Computed values

| crystal | symmetry | method | remark | energy relative to the I4/mmm phase [meV/atom] |
|---|---|---|---|---|
| WNi3 intermetallic | P63/mmc, No. 194 | hybrid DFT (HSE06) | doubtful: it includes the strain energy of another functional's geometry | 64.00 |